Simulation summary

[DFT (PBEsol)] MgAg2Sn in P4/mmm: unit cell volume (4 atoms) = 75.55 Å³, volume per atom = 18.89 Å³
[DFT (r2SCAN)] Ca3Rh4Al12 in P63/mmc: unit cell volume = 640.3 Å³, number of atoms in the cell = 38, volume per atom = 16.85 Å³
[hybrid DFT (HSE06)] CaAu2GeS2Se2 in C2: unit cell volume = 428.8 Å³, number of atoms in the cell = 16, volume per atom = 26.80 Å³
[DFT (r2SCAN)] W3Rh in Pm-3m: unit cell volume (4 atoms) = 61.48 Å³, volume per atom = 15.37 Å³